Computed values

Ba₂B₆O₉(OH)₄ (space group P2₁, #4) by r²SCAN -> formation enthalpy -2.4 eV/atom
SrIn (space group Cmcm, #63) by LDA (remark: doubtful: it includes the strain energy of another functional's geometry) -> formation enthalpy -0.5 eV/atom
RbK₂MgCl₅ (space group Immm, #71) by r2SCAN+rVV10 -> formation enthalpy -2.3 eV/atom
Sr₂Ni₃GaGe₄ (space group P4̄m2, #115) by r²SCAN -> formation enthalpy -0.5 eV/atom
Ga₂Al₄P₃Sb₃ (space group P4̄m2, #115) by r²SCAN -> formation enthalpy -0.4 eV/atom
Mo₃S₄Se₂ (space group P3m1, #156) by r2SCAN+rVV10 -> formation enthalpy -0.7 eV/atom
FeCo₅Al₄ (space group P4/mmm, #123) by HSE06 (remark: doubtful: it includes the strain energy of another functional's geometry) -> formation enthalpy -0.5 eV/atom
C₁₄H₉ClN₄O₂ (space group P2₁, #4) by r2SCAN+rVV10 -> formation enthalpy 0.0 eV/atom
La₂NiSb (space group Pnma, #62) by r2SCAN+rVV10 -> formation enthalpy -0.9 eV/atom
Sr2Cd2Bi3 (space group C2/m) by r2SCAN+rVV10 -> formation enthalpy -0.7 eV/atom
ZrCoGe (space group P63/mmc) by HSE06 (remark: doubtful: it includes the strain energy of another functional's geometry) -> formation enthalpy -0.4 eV/atom
Mo₃GaC₂ (space group R3̄m, #166) by r²SCAN -> formation enthalpy 0.0 eV/atom
BeCd₃STe₃ (space group R3m, #160) by PET-OMat-S (machine-learned potential) -> formation enthalpy -0.4 eV/atom
cobaltous carbonate (CoCO₃) (space group R3̄c, #167) by PBE0 -> formation enthalpy -1.5 eV/atom; vs observed: formation enthalpy = -713 kJ/mol, or -1.48 eV/atom (298 K)
RbSiTe₂ (space group I4/mcm, #140) by HSE06 (remark: doubtful: it includes the strain energy of another functional's geometry) -> formation enthalpy -0.4 eV/atom
LiBr₇ (space group P1̄, #2) by r2SCAN+rVV10 -> formation enthalpy -0.4 eV/atom
ZrIrGe2 (space group Immm) by r²SCAN -> formation enthalpy -0.7 eV/atom
BaGaP₂O₈ (space group C2/m, #12) by MACE-MPA-0 (machine-learned potential) -> formation enthalpy -2.5 eV/atom
Cs2TlInI4 (space group P2/m) by r2SCAN+rVV10 -> formation enthalpy -1.2 eV/atom
CeOI₂ (space group R3m, #160) by SevenNet-l3i5+D3(BJ) (machine-learned potential) -> formation enthalpy -2.2 eV/atom
PrEuTiO4 (space group Pc) by r2SCAN+U -> formation enthalpy -3.3 eV/atom
BaAg₂SnSe₃Te (space group P1, #1) by vdW-DF2 (remark: doubtful: it includes the strain energy of another functional's geometry) -> formation enthalpy -0.7 eV/atom
LaAu₂InGe (space group P4/nmm, #129) by r²SCAN -> formation enthalpy -0.7 eV/atom
Bi₄Se₃Te₃ (space group R3m, #160) by MACE-MPA-0+D3(BJ) (machine-learned potential) -> formation enthalpy -0.4 eV/atom
yttrium tetraboride (YB₄) (space group P4/mbm, #127) by MS2 -> formation enthalpy -0.6 eV/atom; vs observed: formation enthalpy = -261.7 kJ/mol, or -0.5425 eV/atom (UB4 type, 298 K, reaction calorimetry with Pt)
TiGeO₄ (space group I4₁/amd, #141) by r²SCAN -> formation enthalpy -2.4 eV/atom
SrZnGaAl₂ (space group I4mm, #107) by r²SCAN -> formation enthalpy -0.4 eV/atom
NdIr₂Si₂ (space group I4/mmm, #139) by r²SCAN -> formation enthalpy -1.1 eV/atom
Fe₇Ru (space group Fm3̄m, #225) by r2SCAN+rVV10 -> formation enthalpy 0.2 eV/atom
CuGa3As2Te2 (space group P-4m2) by r2SCAN+rVV10 -> formation enthalpy -0.4 eV/atom
FrLiHgS₂ (space group I4̄m2, #119) by r2SCAN+D3(BJ) -> formation enthalpy -1.1 eV/atom
NdSmO₂Cl₂ (space group P4mm, #99) by r²SCAN -> formation enthalpy -3.4 eV/atom